Within r²SCAN, PdAu$_4$Sn (C2/m) is found to have a cell volume (12 atoms) of 214.1 Å³. LuZnGa$_3$ (I4mm) was studied in GGA-PBEsol, where its cell volume equals 176.9 Å³ and its number of atoms in the cell equals 10. ZnAlSbS (R3m) was studied in PET-OMat-S (machine-learned potential), where its cell volume (hexagonal axes) equals 305.0 Å³ and its number of atoms in the cell equals 12. Zn$_2$GaAl (C2/m) was studied in GGA-PBEsol, where its cell volume (8 atoms) equals 123.3 Å³. Within r²SCAN, Pb3BiIr4O14 (R-3m, rhombohedral) is found to have a cell volume (hexagonal axes) of 817.7 Å³ and a number of atoms in the cell of 66. TiO$_2$ (titanium(IV) oxide) (P1) was studied in GGA-PBEsol, where its cell volume (12 atoms) equals 296.8 Å³. CdZnSSe (P3m1) was studied in r²SCAN, where its cell volume (4 atoms) equals 95.41 Å³. SrMg$_3$SiN$_4$ (I4$_1$/a) was studied in AM05, where its cell volume (Z = 16) equals 1801 Å³. Within PET-OMAD-S (machine-learned potential), W$_4$Cu (I4/m) is found to have a cell volume (10 atoms) of 150.6 Å³. Within LDA, CdP$_2$ (cadmium diphosphide) (I4$_1$22) is found to have a cell volume of 252.3 Å³ and a number of atoms in the cell of 12. MgMn$_4$Co$_2$Ni$_3$ (Pm) was studied in r²SCAN, where its cell volume (Z = 1) equals 122.3 Å³ and its volume per atom equals 12.23 Å³. Within GGA-PBE, L21 TiCo$_2$Mn is found to have a cell volume (Z = 4) of 199.4 Å³. Y$_3$Si$_6$N$_{11}$ (P4bm) was studied in GGA-PBEsol, where its cell volume equals 474.1 Å³ and its number of formula units Z equals 2. LaHfSbO$_6$ (P312) was studied in vdW-DF-cx, where its cell volume equals 131.6 Å³ and its number of formula units Z equals 1. Within r²SCAN, Tl2CrNpO8 (Cmmm) is found to have a cell volume (Z = 2) of 316.1 Å³. Cd$_2$Zn$_2$TlAs$_3$ (P6$_3$/mmc) was studied in r²SCAN+rVV10, where its cell volume (16 atoms) equals 383.7 Å³ and its volume per atom equals 23.98 Å³. Within EAM (force field), FeCo$_2$Ni$_2$Pt (Cm) is found to have a cell volume of 274.8 Å³ and a number of atoms in the cell of 24. Within GGA-PBEsol, Mg$_3$Ge$_9$B$_{36}$C (R3m) is found to have a cell volume (hexagonal axes, Z = 3) of 1485 Å³. BaCuTe$_2$ (P4/nmm) was studied in PET-MAD-S 1.6 (machine-learned potential), where its cell volume equals 246.4 Å³, its number of atoms in the cell equals 8 and its volume per atom equals 30.81 Å³. Within GGA-PBE, Pb$_2$SnTiO$_6$ (P4/mmm) is found to have a cell volume of 132.3 Å³ and a number of atoms in the cell of 10. MnPdAgIn (F$\bar{4}$3m) was studied in GGA-PBE, where its cell volume equals 275.5 Å³ and its number of atoms in the cell equals 16. TaNbC$_2$ (P$\bar{6}$m2) was studied in GGA-PBEsol, where its cell volume equals 89.91 Å³, its number of formula units Z equals 2 and its volume per atom equals 11.24 Å³. Within PW91, NiRuAl$_2$ (P4/mmm) is found to have a cell volume of 51.94 Å³ and a number of formula units Z of 1. Ba$_6$SrHf(BO$_3$)$_6$ (R$\bar{3}$) was studied in r²SCAN, where its cell volume (hexagonal axes, Z = 3) equals 1401 Å³. AgAl (Fd$\bar{3}$m) was studied in GGA-PBEsol, where its cell volume (16 atoms) equals 266.9 Å³ and its volume per atom equals 16.68 Å³. La$_3$GaO (Pm$\bar{3}$m) was studied in r²SCAN, where its cell volume equals 125.5 Å³, its number of atoms in the cell equals 5 and its volume per atom equals 25.10 Å³. Within r²SCAN, BaPdAuGaSn (P4/nmm) is found to have a cell volume of 239.0 Å³ and a number of formula units Z of 2. Within r²SCAN+rVV10, NaAlTe$_2$ (Pna2$_1$) is found to have a cell volume of 504.6 Å³ and a number of formula units Z of 4. Ag$_7$AsS$_6$ (P2$_1$3) was studied in GGA-PBE, where its cell volume (Z = 4) equals 1201 Å³ and its volume per atom equals 21.45 Å³. Within optB88-vdW, MgP$_2$O$_6$ (magnesium metaphosphate) (C2/m) is found to have a cell volume of 201.5 Å³, a number of formula units Z of 2 and a volume per atom of 11.19 Å³. Within r²SCAN, L21 Co$_2$TiGe is found to have a cell volume (16 atoms) of 195.5 Å³ and a volume per atom of 12.22 Å³. Fe$_3$NiSi$_4$ (R3) was studied in GGA-PBEsol, where its cell volume (hexagonal axes, 24 atoms) equals 259.1 Å³.